Computed values

MACE-MPA-0 (machine-learned potential) predicts that monoclinic AgCu2AsSe3S in No. 8 has a unit cell volume (16 atoms) of 361.7 Å³ and a volume per atom of 22.61 Å³.

DFT-PBEsol gives hexagonal CaRu3SnGe in No. 187 a unit-cell volume of 108.8 Å³ and a number of atoms in the cell of 6.

DFT-PBE predicts that rhombohedral CrNbCN in No. 160 has a cell volume (hexagonal axes) of 120.6 Å³, a number of atoms in the cell of 12 and a volume per atom of 10.05 Å³.

r²SCAN+rVV10 predicts that rhombohedral Y2GeTe4 in No. 166 has a cell volume V (hexagonal axes, Z = 3) of 678.5 Å³.

MACE-MPA-0 (machine-learned potential) gives SrCuGe3 in I4mm a unit cell volume (10 atoms) of 207.6 Å³.

MEAM (force field) predicts that triclinic Fe5Ni in No. 2 has a cell volume V (6 atoms) of 70.17 Å³ and a volume per atom of 11.70 Å³.

DFT (r2SCAN) predicts that Cr2Ir3B4 in Cmmm has a conventional cell volume (18 atoms) of 185.2 Å³ and a volume per atom of 10.29 Å³.

LAK predicts that cubic perovskite CsCdBr3 in Pm-3m has a unit cell volume of 175.3 Å³, a number of formula units Z of 1 and a volume per atom of 35.06 Å³.

PET-OMat-S (machine-learned potential) predicts that C15 CaIr2 has a cell volume V of 435.0 Å³ and a number of atoms in the cell of 24.

DFT-PBE gives trigonal InAlPSb in No. 156 a unit cell volume of 111.8 Å³ and a number of formula units Z of 1.

DFT (r2SCAN) predicts that Sr2AgPdNi7Au in P-6m2 has a unit cell volume of 193.3 Å³, a number of atoms in the cell of 12 and a volume per atom of 16.11 Å³.

DFT (r2SCAN) gives WTlCl6 in F-43m a unit cell volume of 940.7 Å³ and a number of atoms in the cell of 32.

rev-vdW-DF2 gives Ag in Im-3m a volume of the unit cell (2 atoms) of 35.23 Å³.

DFT (r2SCAN) predicts that Zr3TiSi4 in Pm has a volume of the conventional unit cell of 135.9 Å³ and a number of formula units Z of 1.

DFT (r2SCAN) gives Ho6OsO12 in R-3 a unit cell volume (hexagonal axes, Z = 3) of 752.4 Å³ and a volume per atom of 13.20 Å³.

DFT (r2SCAN) predicts that tetragonal MoAl2 in No. 123 has a unit cell volume of 56.89 Å³ and a number of atoms in the cell of 3.

r²SCAN+D3(BJ)-ATM predicts that CdHgZn2S4 in R3m has a conventional cell volume (hexagonal axes) of 533.8 Å³, a number of formula units Z of 3 and a volume per atom of 22.24 Å³.

DFT (r2SCAN) predicts that monoclinic Pt5Se4 in No. 14 has a cell volume of 338.0 Å³, a number of atoms in the cell of 18 and a volume per atom of 18.78 Å³.

r²SCAN+rVV10 gives monoclinic Tl3LaPu2Te6 in No. 12 a volume of the conventional unit cell of 867.1 Å³ and a number of formula units Z of 2.

DFT-PBEsol gives trigonal SiSn in No. 164 a unit cell volume of 105.7 Å³ and a number of formula units Z of 2.

DFT-PBEsol gives orthorhombic Nb2Pd in No. 69 a conventional cell volume (12 atoms) of 196.7 Å³.

hybrid DFT (HSE06) predicts that triclinic Be2Zn3CdSeS3Te2 in No. 1 has a unit cell volume of 263.0 Å³ and a number of formula units Z of 1.

hybrid DFT (HSE06) gives MgS2O7 in P1 a cell volume of 133.9 Å³ and a number of atoms in the cell of 10.

DFT (r2SCAN) predicts that rhombohedral Ta2Cr3Co in No. 166 has a conventional cell volume (hexagonal axes, Z = 3) of 242.8 Å³.

r²SCAN+D3(BJ) predicts that cubic BN (boron nitride) in No. 216 has a unit cell volume (Z = 4) of 46.64 Å³.

revPBE gives tetragonal La10OSe14 in No. 142 a unit cell volume (Z = 8) of 5552 Å³.

DFT-PBE gives Be(HF2)2 in I-42d a unit cell volume of 431.2 Å³ and a number of formula units Z of 4.

DFT (r2SCAN) gives orthorhombic Co5IrGa6 in No. 65 a unit cell volume of 290.4 Å³, a number of formula units Z of 2 and a volume per atom of 12.10 Å³.

DFT (r2SCAN) predicts that rhombohedral HgS (mercuric sulfide) in No. 160 has a unit cell volume (hexagonal axes) of 785.7 Å³ and a number of atoms in the cell of 30.

HSE06+D3 predicts that orthorhombic Si2H2S3 in No. 62 has a cell volume (28 atoms) of 514.4 Å³.

CHGNet 0.3.0 (machine-learned potential) predicts that orthorhombic ScTaV2Re2 in No. 44 has a unit-cell volume of 195.6 Å³ and a number of formula units Z of 2.

DFT (r2SCAN) gives triclinic Lu17Al6ZrO36 in No. 1 a volume of the conventional unit cell (60 atoms) of 739.8 Å³.